| formula | symmetry | method | remark | result |
|---|---|---|---|---|
| monoclinic SrCaLa2Ag2Te6 | Pm | PBEsol | - | cell volume V 375.0 Å³; number of formula units Z 1; volume per atom 31.25 Å³ |
| tetragonal Ga2Se5 | I4/m | r2SCAN | - | cell volume V 354.8 Å³; number of formula units Z 2 |
| Si5Sn | I-4m2 | GFN1-xTB (tight binding) | - | cell volume V (Z = 2) 280.7 Å³; volume per atom 23.39 Å³ |
| tetragonal TiCo2Ta | P4/mmm | SevenNet-0 (machine-learned potential) | doubtful: it relaxed to a cell whose proportions differ from the given one's by over 8% | cell volume V (4 atoms) 55.59 Å³ |
| Si7C | P3m1 | PBE | - | cell volume V (Z = 1) 143.1 Å³ |
| MgHgZn2S4 | Cm | PBEsol | doubtful: it relaxed to a cell whose proportions differ from the given one's by over 8% | cell volume V (16 atoms) 344.4 Å³ |
| trigonal LiCuAl2 | P-3m1 | PET-MAD-S 1.6 (machine-learned potential) | - | cell volume V (Z = 1) 75.07 Å³ |
| tetragonal Mg2Pt6B | P4/mmm | revTPSS | - | cell volume V (Z = 1) 131.6 Å³; volume per atom 14.62 Å³ |
| Ni5SnSe2 | I4/mmm | LDA | - | cell volume V 230.8 Å³; number of atoms in the cell 16; volume per atom 14.42 Å³ |
| rhombohedral Hf2Mn3Ge | R-3m | r2SCAN | - | cell volume V (hexagonal axes, 18 atoms) 283.5 Å³; volume per atom 15.75 Å³ |
| SrMgAg2Si2 | P-3m1 | r2SCAN | - | cell volume V (6 atoms) 124.6 Å³ |
| trigonal MgAl28O42 | P3 | PBE0 | - | cell volume V (71 atoms) 622.7 Å³ |
| monoclinic TiSiN2O | Cm | MACE-MPA-0 (machine-learned potential) | - | cell volume V (Z = 4) 264.0 Å³; volume per atom 13.20 Å³ |
| cubic MgLu3O | Pm-3m | r2SCAN | - | cell volume V (5 atoms) 103.0 Å³; volume per atom 20.59 Å³ |
| monoclinic Mg5HfO4(BO3)2 | P2/m | r2SCAN | - | cell volume V (18 atoms) 180.0 Å³ |
| LaPtCu4 | F-43m | r²SCAN+SOC | - | cell volume V 366.8 Å³; number of atoms in the cell 24 |